Calculated properties

When Si2CN4 (100) [Aea2] deposited on Fe (110) [Im-3m] is calculated with r2SCAN+rVV10 (remark: an idealized interface; this method failed its lab check), the high-frequency (clamped-ion) inverse interface capacitance is -4.0 m²/F and the extra SiO₂-equivalent thickness with electronic screening only is -1.4 Å.